BaSc2Bi2 (space group I4/mmm) was studied in r²SCAN+rVV10, where its L* (CIELAB colour) equals 67, its CIE 1976 a* coordinate equals 3, its b* coordinate in CIELAB colour space equals 4 and its chroma (C*_ab) equals 5.
La₄Pt₃Ag (space group Pmm2) was studied in r2SCAN, where its Fermi-level DOS projected onto La 5d orbitals (per eV per La atom) equals 1.02, its Fermi-level DOS projected onto La 4f orbitals (per eV per La atom) equals 0.10, its Fermi-level DOS projected onto Pt 5d orbitals (per eV per Pt atom) equals 0.12 and its Fermi-level DOS projected onto Ag 4d orbitals (per eV per Ag atom) equals 0.042.